PdSiS [Pca21] by r²SCAN -> conventional cell volume (12 atoms) 197.3 Å³
tetragonal Sn4AuPd [P4/mmm] by PBEsol -> volume of the unit cell 141.4 Å³, number of formula units Z 1, volume per atom 23.56 Å³
monoclinic PtTiTe4 [P2/m] by r²SCAN+D3(BJ) -> unit cell volume (6 atoms) 161.0 Å³
orthorhombic Cd2GeAs4 [Pnma] by r²SCAN -> cell volume 693.6 Å³, number of atoms in the cell 28, volume per atom 24.77 Å³
ZrCu3NiGa [R3m] by r²SCAN+rVV10 -> cell volume (hexagonal axes) 239.1 Å³, number of formula units Z 3, volume per atom 13.28 Å³
triclinic LiCa7O16 [P1] by r²SCAN0 -> cell volume V (24 atoms) 291.4 Å³
monoclinic ReMo3TaS10 [Cm] by r²SCAN+D3(BJ) -> unit cell volume 540.7 Å³, number of formula units Z 2
V2Sn [I4/mmm] by r²SCAN -> unit cell volume (Z = 2) 94.00 Å³